Simulation summary

With strained cells' levels (r²SCAN, without spin-orbit coupling), we obtain for In$_{2}$Sr$_{3}$P$_{4}$ (space group Pnnm) (temperature: 600, bands: hse06, carriers: electrons, doping: 19) an electrons' deformation potential of 2.6 eV.

Calculations on Zn$_{2}$SrSb$_{2}$ (space group Pnma) (temperature: 300, bands: hse06, carriers: electrons, doping: 19) with strained cells' levels (r²SCAN, without spin-orbit coupling) yield an electrons' deformation potential of 5.4 eV.

Calculations on Ta2S9 (space group P-1) with strained cells' levels (r²SCAN, without spin-orbit coupling) yield an electrons' deformation potential of 1.2 eV.